Simulation summary

HSE06+D3 gives tetrafluorogermane (C2/c, #15) a volume of the unit cell (Z = 4) of 313.2 Å³.
LAK predicts that TiTaSi2 (R-3m) has a volume of the unit cell (hexagonal axes, Z = 3) of 203.6 Å³.